First-principles data

Within r2SCAN, hexagonal intermetallic FeNi6Rh [P-6m2, no. 187] is found to have a states at the Fermi level of 0.93 per eV per atom.
Within r2SCAN+rVV10, orthorhombic FP3Sr6 [Cmc2_1, no. 36] is found to have a states at the Fermi level of 0.33 per eV per atom.
Pu3Au4Zn2 [C2/m] was studied in r2SCAN, where its states at the Fermi level equals 0.67 per eV per atom.
Within r2SCAN, orthorhombic intermetallic Y2Au5Ga3 [Cmc2_1, no. 36] is found to have a states at the Fermi level of 0.41 per eV per atom.
tetragonal CaTiIr2Ge (calcium titanium iridium germanide) [I-4m2, no. 119] was studied in r2SCAN, where its states at the Fermi level equals 0.65 per eV per atom.
Within r2SCAN, monoclinic intermetallic Y2Mg2Pd3 [C2/m, no. 12] is found to have a states at the Fermi level of 0.59 per eV per atom.
rhombohedral PtTe (platinum telluride) [R-3m, no. 166] was studied in r2SCAN+rVV10, where its states at the Fermi level equals 0.48 per eV per atom.
Within r2SCAN, tetragonal intermetallic Y4Mg3 [I4/mmm, no. 139] is found to have a states at the Fermi level of 0.64 per eV per atom.